First-principles data

chalcopyrite GaAgTe₂; LDA; volume of the unit cell (16 atoms) 470.3 Å³